Simulation summary

crystal; symmetry; functional; remark; magnetic moment [μB/formula unit]
MnPtCuAl; #216; mBEEF; another spin order may be lower; 4.07
AgSnTe₂; #166; r2SCAN+rVV10; -; 0.00